First-principles data

- Sc2LiNaTe4 (I-4): r²SCAN+D3(BJ) unit-cell volume 567.6 Å³, number of formula units Z 2
- NiTa (Pm-3m): MACE-MPA-0 (machine-learned potential) unit-cell volume (Z = 1) 28.84 Å³, volume per atom 14.42 Å³
- Co3RhSi8 (P422): SevenNet-l3i5 (machine-learned potential) unit-cell volume 151.7 Å³, number of atoms in the cell 12
- In3Ga5N6As2 (P3m1): r2SCAN unit-cell volume 248.2 Å³, number of formula units Z 1
- ZnMg2O3 (I4/mmm): PBEsol unit-cell volume (12 atoms) 113.8 Å³
- Al5InPSb5 (P3m1): PBEsol0 unit-cell volume 335.7 Å³, number of formula units Z 1, volume per atom 27.97 Å³
- Pt2CuAu (I4/mmm): PBEsol unit-cell volume 117.7 Å³, number of atoms in the cell 8
- GaCa4Si3 (Pmm2): r2SCAN unit-cell volume (8 atoms) 195.0 Å³
- Ag2O3 (disilver trioxide) (Fdd2): r2SCAN unit-cell volume 500.3 Å³, number of formula units Z 8
- Ni2Co5CuAl8 (Amm2): EAM (force field) unit-cell volume (Z = 2) 422.1 Å³
- RuTaP (F-43m): LDA unit-cell volume 190.4 Å³, number of atoms in the cell 12, volume per atom 15.87 Å³
- Cs3AsO4 (cesium orthoarsenate) (Pnma): r²SCAN+rVV10 unit-cell volume (Z = 4) 731.2 Å³
- BaSb2P (C2/m): r²SCAN+rVV10 unit-cell volume 506.1 Å³, number of formula units Z 4
- Ga2NP (P-6m2): r²SCAN+D3(BJ) unit-cell volume 69.90 Å³, number of atoms in the cell 4
- SnCdAg2S3Se (Cm): PBEsol unit-cell volume 392.3 Å³, number of atoms in the cell 16
- Ca8Mn6Ti2O23 (Pmm2): r²SCAN+U unit-cell volume 432.1 Å³, number of atoms in the cell 39
- Ni2Ti (Fd-3m): PET-OMAD-S (machine-learned potential) unit-cell volume (24 atoms) 290.5 Å³
- BaGa2Sn3 (P6/mmm): optB88-vdW unit-cell volume 180.3 Å³, number of formula units Z 1
- Ga2Al2PAs2Sb (P2): PET-OMat-S (machine-learned potential) unit-cell volume 195.7 Å³, number of atoms in the cell 8
- In2AsN (P4/mmm): SevenNet-0 (machine-learned potential) unit-cell volume 80.06 Å³, number of formula units Z 1
- MnPd4Ag3 (I4/mmm): r2SCAN unit-cell volume (Z = 2) 252.2 Å³
- Ta3VN4O4 (Cm): CHGNet 0.3.0 (machine-learned potential) unit-cell volume (Z = 2) 320.5 Å³, volume per atom 13.35 Å³
- AgCu3Nb6 (Amm2): HSE06 unit-cell volume 323.9 Å³, number of atoms in the cell 20, volume per atom 16.20 Å³
- orthorhombic beryllium silicon nitride: RPBE unit-cell volume (16 atoms) 138.2 Å³, volume per atom 8.640 Å³